Calculations on RaCdAs2O7 in P-1 with DFT (r2SCAN) yield a formation energy of -1.8 eV per atom.

With DFT (r2SCAN), we obtain for Sc4GaTeSe2 in P2/m a formation energy of -1.4 eV per atom.